Computed values

compound  space group  case  experiment  method  remark  result
MoTi5C4Si2  P3m1  -  -  SCAN  -  density of electronic states g(E) within roughly 0.4 eV on either side of the Fermi level 0.300 states/eV per atom
Sr4Hf3SnO12  P-1  Al substituting for Sn (Al_Sn)  -  r2SCAN with HSE06 band edges  further charges may be stable  zero-phonon line for electron capture in charge state 0 4.85 eV; E_rel (e⁻ capture at q = 0) 1.16 eV; mean phonon energy Eph for capture of an electron by the 0 charge state 56 meV; lower limit on the Huang–Rhys factor for electron capture by a center of charge 0 20.8; classical electron capture barrier ΔEb (initial charge 0) 2.92 eV; PL peak position for radiative electron capture by the 0 charge state 3.68 eV
Ba2AgO2Cl2  I4/mmm  -  -  r2SCAN  -  number of electrons in occupied 4d states per Ag atom 9.4; centroid of the occupied Ag 4d PDOS (EF = 0) -3.84 eV; number of electrons in occupied 5p states per Ba atom 5.9; centroid of the occupied Ba 5p PDOS (EF = 0) -12.16 eV; number of electrons in occupied 2p states per O atom 5.2; centroid of the occupied O 2p PDOS (EF = 0) -2.50 eV
tetragonal CuMnAs(001) on a tetragonal Cu2WS4(001) substrate  -  -  -  r2SCAN+rVV10 with HSE06 band edges  this method failed a lab check: a barrier's change between two metals on one substrate  electron barrier height 0.51 eV; hole barrier height 1.79 eV
Ti2Nb2C3  C2/m  -  -  r2SCAN  -  ε1 at 633 nm 2.1; imaginary permittivity ε″ at 633 nm 19
NiCuAu4  C2/m  -  -  r2SCAN  -  mean atomic volume 16 Å3/atom
alpha-Al2O3  R-3c  F substituting for O complexed with Zr substituting for Al (F_O–Zr_Al)  -  PBE0  -  (+1/+2) level relative to the valence band maximum 5.83 eV; (0/+1) level relative to the valence band maximum 6.88 eV; (-1/0) level relative to the valence band maximum 7.04 eV; (-2/-1) level relative to the valence band maximum 7.46 eV
monoclinic TbO(OH)  -  -  density 6980 kg/m³ (monoclinic)  r2SCAN  -  G 59.3 GPa; Young's modulus 152 GPa; Poisson's ratio σ 0.28; ρ 7.11 g/cm3; B 118 GPa; universal anisotropy 0.36